Simulation summary

r²SCAN gives ZnInGeN3 (P61) a net magnetic moment of 0.00 μB/formula unit.

r²SCAN predicts that BaAgAl3 (I4mm) has a net magnetic moment of 0.00 μB/formula unit.

r²SCAN predicts that CuFeS2 (Pmc21) has a net magnetic moment of 0.00 μB/formula unit.

r²SCAN gives tetragonal CoNi2Ga7 (I4/mmm, no. 139) a net magnetic moment of 0.00 μB/formula unit.

r²SCAN gives cubic Ba2NiVO6 (Fm-3m, no. 225) (remark: another spin order may be lower) a net magnetic moment of 1.0 μB/formula unit.

r²SCAN predicts that orthorhombic LuAcO2Cl2 (Pmc2_1, no. 26) has a net magnetic moment of 0.00 μB/formula unit.

AK13 gives rhombohedral ScGa2CrO6 (R3, no. 146) (remark: another spin order may be lower) a net magnetic moment of 3.0 μB/formula unit.

r²SCAN gives cubic ZrIr2Be (Fm-3m, no. 225) a net magnetic moment of 0.00 μB/formula unit.

rev-vdW-DF2 predicts that trigonal Mg2Ga2SeS4 (P-3m1, no. 164) has a net magnetic moment of 0.00 μB/formula unit.

LAK gives tetragonal URu2Si2 (I4/mmm, no. 139) (remark: in its own antiferromagnetic order) a net magnetic moment of 0.00 μB/formula unit.

r²SCAN predicts that HfPdP (Pnma) has a net magnetic moment of 0.00 μB/formula unit.

PBE gives B2 CoTi a net magnetic moment of 0.87 μB/formula unit.